Simulation summary

Crystal	Space group	Case	Theory	Remark	Result
tetragonal Ge2 O7 Tl2	P4₁2₁2	(100) face	r²SCAN	-	surface energy 1.01 J/m²
monoclinic ZnIn₄Ga₅ intermetallic	C2	-	r²SCAN	-	electrons per atom (filled shells, Zn 3d) 9.9; band centre from the Fermi level (filled shells, Zn 3d) -7.76 eV; electrons per atom (filled shells, In 5s) 1.2; band centre from the Fermi level (filled shells, In 5s) -4.79 eV; electrons per atom (filled shells, In 5p) 1.7; band centre from the Fermi level (filled shells, In 5p) -3.84 eV
BaCaZnP2	Cmc21	Zn vacancy	HSE06	-	transition level above valence band (+4/-2) 0.21 eV; transition level below conduction band (+4/-2) 0.99 eV
R-3m Bi2Se3(0001) on Cmc21 Si2N2O(110)	-	-	r2SCAN+rVV10	-	work of separation 0.48 J/m²; shortest distance across 2.48 Å; interface dipole -1.17 eV
monoclinic hafnium tin oxide HfSn₃O₈	P2	-	r²SCAN	-	bulk modulus 198 GPa
CsRbTe	P4/nmm	+1.5% biaxial strain in the (001) plane	PBEsol	-	lowest optical phonon at the zone centre (negative if imaginary) 39.64 cm⁻¹; mean electronic relative permittivity 3.582; long-wavelength refractive index (mean over directions) 1.893; birefringence (extraordinary less ordinary index) -0.004
tetragonal Cl5 Cs1 Ge2	I4/mcm	-	r2SCAN+rVV10	-	electrons per atom (filled shells, Cs 5p) 6.0; band centre from the valence band top (filled shells, Cs 5p) -6.36 eV; electrons per atom (filled shells, Ge 4s) 1.9; band centre from the valence band top (filled shells, Ge 4s) -5.20 eV; electrons per atom (filled shells, Ge 4p) 1.6; electrons per atom (filled shells, Cl 3p) 5.4
Ga3Ir4As3Se6	R3	no spin	r2SCAN+rVV10	-	energy of formation -0.46 eV per atom
tetragonal strontium lanthanum gallium oxide SrLaGaO₄	I4mm	-	r²SCAN	-	electrons per atom (filled shells, La 5d) 1.2; band centre from the valence band top (filled shells, La 5d) -1.87 eV; electrons per atom (filled shells, La 4f) 0.2; band centre from the valence band top (filled shells, La 4f) -1.15 eV; electrons per atom (filled shells, Ga 4s) 0.5; band centre from the valence band top (filled shells, Ga 4s) -5.68 eV
monoclinic Ba2 Cs2 S1 Te2	C2/m	-	r²SCAN	-	energy of formation -1.67 eV per atom
tetragonal strontium platinum indium silicide Sr₂Pt₃InSi₄	P4̄m2	-	r²SCAN	-	bulk modulus 114 GPa
KYCu2O4	P4/mmm	-	r²SCAN	may be too low, without LO-TO splitting	highest phonon frequency 589 cm-1
monoclinic Ir1 La4 S2 Se1	P2/m	-2.4% uniaxial strain along [001]	PBEsol	-	density of states within about 0.2 eV of the Fermi level 0.718 states/eV per atom; energy relative to the unstrained cell 3.685 meV/atom; uniaxial stress, positive in tension -1.877 GPa
tetragonal calcium uranium fluoride Ca₂UF₈	I4/mmm	-	r2SCAN+U shifted to the HSE06 gap	-	refractive index at 589 nm (across c) 1.50; refractive index at 589 nm (along c) 1.52
film of I4/m Ga₂Te₅(101) on P3̄m1 SrZn₂As₂(101̄1)	-	-	r2SCAN+rVV10	-	work of separation 0.334 J/m²; shortest distance across 2.72 Å; interface dipole 0.485 eV
BaPd4Pt	Cmmm	-	r²SCAN	-	nearest neighbours (Pd–Pt) 2.68 Å; nearest neighbours (Pd–Pd) 2.72 Å; nearest neighbours (Ba–Pd) 3.19 Å
tetragonal Cl1 Eu1 H1	P4/nmm	-	MVS	-	net moment 2.33 μB per atom
orthorhombic La2 S1 Se1 Te4	Amm2	at 300 K	r2SCAN+rVV10	-	median speed (heat carriers along the best direction) 1.6 km/s; median lifetime (heat carriers along the best direction) 5.6 ps
monoclinic B2 Ca2 O5	P2₁/c	-	r²SCAN	-	mean on site force constant (Ca) 141 N/m; mean on site force constant (B) 632 N/m; mean on site force constant (O) 341 N/m
orthorhombic B4 O7 Pb1	Pmn2₁	substitutional Tl on the Pb site (Tl_{Pb})	r2SCAN with HSE06 band edges	-	zero phonon line (electron capture at charge 0) 3.95 eV; relaxation energy (electron capture at charge 0) 0.94 eV; mean phonon energy (electron capture at charge 0) 86 meV; lower bound on the Huang Rhys factor (electron capture at charge 0) 11.0; classical barrier to nonradiative capture (electron capture at charge 0) 2.40 eV; emission peak if radiative (electron capture at charge 0) 3.01 eV
tetragonal indium iridium oxide In₂IrO₆	P4₂/mnm	-	r²SCAN	-	field gradient Vzz (In) 10.0 ×10²¹ V/m²; field gradient's asymmetry (In) 0.69; quadrupole coupling size (In) 187 MHz; highest NQR line (In) 30.0 MHz
orthorhombic terbium ruthenium germanide Tb₂Ru₃Ge₅	Ibam	-	r²SCAN	-	states at the Fermi level per eV per atom of its element (Tb 5d) 0.13; states at the Fermi level per eV per atom of its element (Ru 4d) 0.21; states at the Fermi level per eV per atom of its element (Ge 4s) 0.010; states at the Fermi level per eV per atom of its element (Ge 4p) 0.086
orthorhombic RhPd₅ intermetallic	Cmmm	(100) face, 7.7 Å film	WC	-	work function 5.11 eV
orthorhombic sodium thallium platinum oxide NaTlPtO₄	Imma	-	r2SCAN shifted to the HSE06 gap	-	refractive index at long wavelengths 2.28; electronic permittivity 5.18; refractive index at 589 nm 2.41; birefringence at long wavelengths 0.125; birefringence at 589 nm 0.143; onset of direct absorption at 1 per μm 3.10 eV